Calculated properties

Crystal & Space group & Theory & Remark & Result \\
\hline
trigonal Ti3Pd4In2 & P-3m1, trigonal & PBEsol+SOC & another spin order may be lower & net magnetic moment 0.78 μB/formula unit \\
NbRu3C & Pm-3m & r2SCAN+rVV10 & - & net magnetisation per formula unit 0.00 Bohr magnetons \\